Calculated properties

Crystal; Symmetry; Theory; Result
GaSb2BP4; Pm; PET-OMat-S (machine-learned potential); unit-cell volume (8 atoms) 184.4 Å³
OsPt2; P-3m1; optB86b-vdW; "unit-cell volume 44.76 Å³; number of atoms in the cell 3"
YZrGe; P4/nmm; vdW-DF-cx; "unit-cell volume (6 atoms) 134.8 Å³; volume per atom 22.46 Å³"
Li2FeO3; Fddd; HSE; "unit-cell volume 817.9 Å³; number of atoms in the cell 96"
Pb4SSe2Te; R3m; AM05; unit-cell volume (hexagonal axes, 24 atoms) 921.7 Å³
zirconium chloride (ZrCl4); P2/c; PBE+D3(BJ); "unit-cell volume 275.5 Å³; number of formula units Z 2"
Ta4MoSe10; Cm; rVV10; unit-cell volume (Z = 2) 675.9 Å³
PtPdGa2; P4/mmm; PET-OMat-S (machine-learned potential); "unit-cell volume (4 atoms) 61.03 Å³; volume per atom 15.26 Å³"